Task: estimate the DFT-PBEsol result for Na3LiS2O8 (space group C2).
Answer: net magnetization 0.00 μ_B/atom